Calculated properties

Ru₂La₂Si₂C (C2/m), element: C | r2SCAN, with a core hole | mean C 1s binding energy with a core hole 283.04 eV | range of the C 1s binding energies over the sites 0.00 eV